Computed values

Crystal  Symmetry  Method  Result
monoclinic Ti3N2O3  Cm, No. 8  PBE  cell volume V (32 atoms) 371.9 Å³
tetragonal Ba2YCu3O8  P4/mmm, No. 123  PBEsol  conventional cell volume 169.5 Å³; number of atoms in the cell 14
rhombohedral LaFeCo2  R-3m, No. 166  r2SCAN  unit-cell volume (hexagonal axes, Z = 3) 220.7 Å³
tetragonal MnPtZnGa  I-4m2, No. 119  r2SCAN  cell volume (8 atoms) 114.8 Å³